| compound | symmetry | case | method | remark | result | lab value |
|---|---|---|---|---|---|---|
| MgTi2Ga2 | P4/mbm | - | DFT-r2SCAN | - | nearest neighbours (Ga–Ga) 2.45 Å; nearest neighbours (Ti–Ga) 2.63 Å; nearest neighbours (Mg–Ga) 2.75 Å | - |
| MoO$_{2}$F$_{2}$ | Cmcm, no. 63 | - | r²SCAN+rVV10 | - | shear modulus 31.2 GPa; Young's modulus 74.5 GPa; Poisson ratio 0.19; density 4.37 g/cm³; hydrostatic bulk modulus 32.0 GPa; universal anisotropy index 1.2 | MoO2F2 (phase not stated): density 3.494 g/cm³ (298 K) |
| tantalum chromium boride (Ta$_{2}$Cr$_{3}$B$_{4}$) | P2$_{1}$/c, no. 14 | - | DFT-r2SCAN | - | electrons per atom (filled shells, Ta 5d) 3.9; band centre from the Fermi level (filled shells, Ta 5d) -3.84 eV; electrons per atom (filled shells, Cr 3d) 5.1; band centre from the Fermi level (filled shells, Cr 3d) -2.81 eV; electrons per atom (filled shells, B 2p) 2.6; band centre from the Fermi level (filled shells, B 2p) -4.50 eV | - |
| CaC$_{2}$S$_{2}$O$_{6}$F$_{6}$ | R-3, no. 148 | - | DFT-HSE06 | - | calculated band gap 8.56 eV | - |
| Nb$_{2}$NiTe$_{2}$O$_{10}$ | P-1, no. 2 | - | r²SCAN+U | - | bulk modulus 69 GPa | - |
| MgHfPd2Sb2 | I-42d | - | DFT-r2SCAN | - | gap slope with pressure 3.2 meV/GPa; calculated gap slope with log volume -0.35 eV; calculated least direct gap slope with log volume 0.48 eV; hydrostatic bulk modulus 109 GPa | - |
| nickel aluminum germanide (Ni$_{6}$AlGe) | P4/mmm, no. 123 | - | DFT-r2SCAN | metallic, and in good metals electrons carry most of the heat | bulk over shear modulus 2.02; longitudinal sound speed 6.39 km/s; transverse sound speed 3.49 km/s; mean sound speed 3.89 km/s; Debye temperature 521 K; minimum lattice thermal conductivity 1.5 W/(m K) | - |
| (10-10) intermetallic HfZr$_{2}$ surface | P6/mmm, no. 191 | thickness t = 8.6 Å | DFT-r2SCAN | - | density of states within about 0.2 eV of the Fermi level 1.189 states/eV per atom | - |
| NiSi$_{3}$P$_{2}$ | P1, no. 1 | - | DFT-r2SCAN | - | shear modulus 88.5 GPa; Young's modulus 213 GPa; Poisson ratio 0.20; density 3.62 g/cm³; hydrostatic bulk modulus 118 GPa; universal anisotropy index 0.73 | - |
| barium aluminum phosphide (Ba$_{5}$Al$_{5}$P) | P-6m2, no. 187 | - | DFT-r2SCAN | - | absorption of a small sphere in water (400 to 700 nm) 16 μm²/μm³; absorption of a small sphere in water (700 to 1350 nm) 4.1 μm²/μm³ | - |
| ZrMgAs$_{2}$Se$_{6}$ | C2/m, no. 12 | - | r²SCAN+rVV10 | - | volume 23.9 Å³ per atom | - |
| scandium bismuth selenide (ScBiSe) | P4/nmm, no. 129 | - | PET-OMAD-S (machine-learned potential) | - | formation energy -1.07 eV per atom | - |
| Ti$_{6}$C$_{2}$N | P4$_{2}$/mnm, no. 136 | - | r²SCAN with the coupling to phonons | - | Sommerfeld coefficient γ in r2SCAN, with any correction for spin-orbit coupling 16.24 mJ/(mol K²) | - |
| WNi9Ga2 | P4/mmm | - | Ziman's formula (on r²SCAN's electron-phonon coupling, with PBEsol's spin-orbit correction) | - | rise of the phonon-limited resistivity with temperature at 300 K in r2SCAN, with any correction for spin-orbit coupling 0.370 % per K | - |
| RhAsS | P2$_{1}$3, no. 198 | - | r²SCAN shifted to the HSE06 gap | - | direct absorption at 589 nm 0.00 per μm; efficiency of an ideal solar cell 0.5 μm thick by direct absorption 14.3 % | - |
| lead manganese rhenium oxide (Pb$_{2}$MnReO$_{6}$) | I4mm, no. 107 | - | r²SCAN+U | - | mean spins with what they induce (Mn) 5.5 μB; mean spins with what they induce (Re) 0.50 μB | - |
| intermetallic Pd$_{2}$CuAg | R3m, no. 160 | - | DFT-r2SCAN | - | formation energy -0.07 eV per atom | - |
| monoclinic CuB2F8 | C2/m, monoclinic | - | r²SCAN+U+rVV10 | - | field gradient Vzz (Cu) -27.2 ×10²¹ V/m²; field gradient's asymmetry (Cu) 0.31; quadrupole coupling size (Cu) 145 MHz; highest NQR line (Cu) 73.6 MHz; field gradient Vzz (B) -0.89 ×10²¹ V/m²; field gradient's asymmetry (B) 0.72 | - |
| potassium tin fluoride (K$_{2}$SnF$_{6}$) | P-3m1, no. 164 | - | DFT-r2SCAN | - | mean Bader charge (K) 0.91 e; mean Bader charge (Sn) 2.81 e; mean Bader charge (F) -0.77 e | - |
| Nd$_{4}$S$_{3}$Br$_{6}$ | C2/c, no. 15 | - | r²SCAN+rVV10 | - | highest phonon frequency 332 cm-1; highest longitudinal phonon frequency at gamma 332 cm-1; mean phonon frequency 136 cm-1; Debye temperature of the mean phonon frequency 262 K; widest phonon gap 19 cm-1; zero point energy 25.4 meV/atom | - |
| Nb3VO8 | Cm | - | DFT-r2SCAN | - | site moments (V) 1.77 μB | - |
| intermetallic Co$_{5}$Ga | C2/m, no. 12 | - | DFT-r2SCAN | - | volume 11.3 Å³ per atom | - |
| Ta(100)/RuIn$_{3}$(100) | - | - | r²SCAN+rVV10 | - | shortest distance across 2.65 Å; interface dipole 0.0760 eV | - |
| Zn(0001)/ZrSiO$_{4}$(101) stack | - | - | r²SCAN+rVV10 | this method failed a lab check: a work of adhesion's change between two substrates | work of separation 0.94 J/m²; work of adhesion (at most twice the metal's surface energy) 0.94 J/m² | - |